First-principles data

Calculations on V2WMo (F-43m) with r²SCAN yield a bare Drude plasma energy of 7.23 eV, an energy of the lowest plasmon mode of 10.94 eV, a plasmonic figure of merit −ε′/ε″ at 633 nm of 0.00, a solar absorptivity of the opaque material of 35 %, a visible light transmittance of a 10 nm film of 16 % and a mean imaginary dielectric constant ε₂ due to interband transitions at wavelengths of 800 to 2500 nm of 32. With r²SCAN, we obtain for Ta2ZnAl (Amm2) a bare Drude plasma energy of 3.95 eV, a minimum unscreened ħω_p over polarizations of 2.56 eV, an energy of the lowest plasmon mode of 18.76 eV, a solar absorptivity of the opaque material of 45 %, a visible light transmittance of a 10 nm film of 22 % and a width of the hyperbolic frequency range of 0.00 eV.